Simulation summary

Compound & Symmetry & Case & Theory & Remark & Result \\
\hline
Y$_6$As$_5$P & C2/m, monoclinic & - & r2SCAN & - & imaginary part of the interband dielectric function at 3 eV 9.4; imaginary part of the interband dielectric function at 5 eV 9.2 \\
WCu5 & P-62m & - & PET-OMat-S (machine-learned potential) & - & volume 13 Å³/atom \\
Nb-Rh-Pt compound NbRhPt$_2$ & P4/mmm, tetragonal & - & r2SCAN & - & electronic density of states N(E$_F$) with SO coupling 0.33 per eV per atom; cohesive energy with SOC 6.12 eV per atom \\
GdPdSbO$_6$ & P312, trigonal & - & r2SCAN & - & average Bader volume of Gd 15.1 Å3; average Bader volume of Pd 10.8 Å3; average Bader volume of Sb 8.9 Å3; average Bader volume of O 13.6 Å3 \\
tantalum zinc silicide Ta$_4$ZnSi & P4/mcc, tetragonal & - & r2SCAN & metallic, and in good metals electrons carry most of the heat & Pugh's ratio B/G 1.63; longitudinal speed of sound 5.27 km/s; transverse sound velocity 3.06 km/s; mean sound speed 3.39 km/s; characteristic Debye temperature Θ 399 K; lower limit of lattice thermal conductivity 0.99 W/m-K \\
KPuVO5 & C2/c & - & r²SCAN+U & - & E$_{hull}$ 52 meV per atom; crystal density 5.21 g/cc \\
orthorhombic sodium tantalate & Pnma, orthorhombic & hole-type charge carriers & HSE06 with spin–orbit coupling & - & maximum S²σ/τ at 300 K 31 ×10¹⁰ W/(m K² s); maximum S²σ/τ at 600 K 56 ×10¹⁰ W/(m K² s); maximum S²σ/τ at 900 K 68 ×10¹⁰ W/(m K² s) \\
V-Co-Ni compound VCoNi$_{14}$ & Amm2, orthorhombic & - & r²SCAN with spin–orbit coupling & - & MCA constant 0.076 MJ/m³; MAE 0.0058 meV per magnetic atom; total spin magnetisation (μ₀M_spin) 0.63 T \\
silver zirconium sulfide AgZr$_4$S$_8$ & R$\bar{3}$m, rhombohedral & - & r2SCAN & - & density of states at the Fermi level 0.41 per eV per atom \\
strontium silver aluminum germanide SrAg$_2$AlGe & C2, monoclinic & - & r²SCAN+rVV10 & - & density of states within about 0.4 eV of the Fermi energy 0.354 states/eV per atom \\
CsUPo$_2$ & P6$_3$/mmc, hexagonal & - & r²SCAN+rVV10 & - & N$_V$ (300 K) 2.5e+20 cm^-3; energy offset ΔE to the next same-spin valence band 0.00 eV; ΔE to VB top of opposite spin 1.29 eV \\
Hf5ZrS8 & Pm & - & r2SCAN & - & ΔE$_f$ -1.8 eV per atom \\
Hf-Cu compound Hf$_2$Cu$_7$ & C2/m, monoclinic & - & r2SCAN & - & small-sphere absorption in water over the 400–700 nm range 17 μm²/μm³; small-sphere absorption in water over the 700–1350 nm range 4.4 μm²/μm³ \\
Ba$_2$ScCmO$_6$ & Fm$\bar{3}$m, cubic & - & r2SCAN & - & R at λ = 450 nm 14 %; R at λ = 550 nm 10 %; R at λ = 650 nm 10 % \\
LiZnSO$_4$F & C2/c, monoclinic & - & HSE06 & - & volume 12 Å³/atom \\
Co-Rh compound Co$_7$Rh & P$\bar{6}$m2, hexagonal & - & r2SCAN & - & shortest Co–Co bond length 2.45 Å; minimum cobalt–rhodium bond distance d$_{min}$ 2.52 Å \\
In(101) on Ta-ended Ta2AlC(0001) (211 MAX structure) & - & - & r²SCAN+rVV10 & - & work of interfacial separation per unit area 3.13 J/m^2; effective work of adhesion min(W$_{sep}$, 2γ_metal) 1.03 J/m^2; equilibrium wetting angle θ$_{eq}$ 0 degrees; interfacial spacing d 2.40 Å \\
PbTa2V2O11 & R-3m & holes & r²SCAN with spin–orbit coupling & - & Seebeck coefficient at 300 K and a carrier concentration of 1e+18 cm⁻³ 636 μV/K; Seebeck coefficient at 300 K and a carrier concentration of 1e+19 cm⁻³ 438 μV/K; Seebeck coefficient at 300 K and a carrier concentration of 1e+20 cm⁻³ 246 μV/K; Seebeck coefficient at 300 K and a carrier concentration of 1e+21 cm⁻³ 123 μV/K \\
SrYO(BO$_3$) & Pnma, orthorhombic & hole-type charge carriers & HSE06 with spin–orbit coupling & - & Seebeck coefficient at 900 K and a carrier concentration of 1e+18 cm⁻³ 817 μV/K; Seebeck coefficient at 900 K and a carrier concentration of 1e+19 cm⁻³ 618 μV/K; Seebeck coefficient at 900 K and a carrier concentration of 1e+20 cm⁻³ 420 μV/K; Seebeck coefficient at 900 K and a carrier concentration of 1e+21 cm⁻³ 224 μV/K \\
sodium silver platinum oxide Na$_2$AgPtO$_4$ & P2/m, monoclinic & - & r2SCAN & - & average spin moment m$_s$ per Ag site including the moments it induces 1 μB \\
In-Sn-Ge-O glass (cation ratio In:Sn:Ge = 52:36:12) & - & - & r²SCAN+rVV10 & a learned potential made the glass & mean Born charge of Ge 3.60 e; mean Born charge of In 3.34 e; mean Born charge of O -2.08 e; mean Born charge of Sn 4.03 e \\
Ti3CoAl2C & Fd-3m & - & r2SCAN & metallic, and in good metals electrons carry most of the heat & Pugh's ratio B/G 1.61; longitudinal speed of sound 8.15 km/s; transverse sound velocity 4.74 km/s; mean sound speed 5.26 km/s; characteristic Debye temperature Θ 664 K; lower limit of lattice thermal conductivity 1.8 W/m-K \\
Ti-Fe-Ni-Sn compound TiFeNiSn & F$\bar{4}$3m, cubic & - & r2SCAN & - & calculated band gap E$_g$ 0.0 eV \\
Ac$_4$N$_2$Se$_2$S & C2/m, monoclinic & - & r²SCAN+rVV10 & - & E$_{hull}$ 17 meV per atom; E$_{coh}$ per atom 5.80 eV per atom; crystal density 7.74 g/cc; energy of formation including the spin-orbit interaction -2.076 eV per atom \\
Ta$_3$W(PO$_4$)$_6$ & R3, rhombohedral & - & r²SCAN+U & - & C15 -3.2 GPa \\
(001) r-TiAl$_2$ surface & - & - & r2SCAN & - & work function φ 4.3 eV \\
C$_{13}$H$_{14}$MnNO$_3$ & C2, monoclinic & - & r²SCAN+rVV10 & - & hydrostatic pressure coefficient of the energy gap 15.9 meV/GPa; calculated dE_g/d ln V -0.21 eV; calculated direct-gap volume deformation potential a$_V$ -0.20 eV; bulk modulus under hydrostatic loading 13.1 GPa \\
Pr(HF)(BF4)2F & P21/m & - & r2SCAN & - & C44 28.3 GPa; C55 34.5 GPa; C66 18.4 GPa; C15 -2.4 GPa; C25 6.3 GPa; C35 -1.5 GPa \\
Ca-In-Sn compound Ca$_3$In$_4$Sn & Cmcm, orthorhombic & - & r2SCAN & - & imaginary part of the interband dielectric function at 0.5 eV 31; imaginary part of the interband dielectric function at 0.75 eV 26; imaginary part of the interband dielectric function at 1 eV 21; imaginary part of the interband dielectric function at 1.25 eV 23; imaginary part of the interband dielectric function at 1.5 eV 29; imaginary part of the interband dielectric function at 2 eV 27 \\
Ir$_3$Te$_4$S$_2$ & C2/m, monoclinic & - & r2SCAN & - & shear modulus 59.1 GPa; tensile modulus 149 GPa; transverse contraction ratio 0.26; crystal density 9.82 g/cc; bulk modulus under hydrostatic loading 102 GPa; universal anisotropy index A^U 0.42 \\
ScIn2AlO6 & C2/m & As substituting for O (3-fold site), 1 in 24 & r²SCAN+D3(BJ)-ATM & - & net spin magnetic moment per cell 1 μB; highest spin magnetic moment among all atomic sites 0.339 μB \\
Gd-Sn compound Gd$_2$Sn & P6$_3$/mmc, hexagonal & - & r2SCAN & - & ΔE$_f$ -0.7 eV per atom \\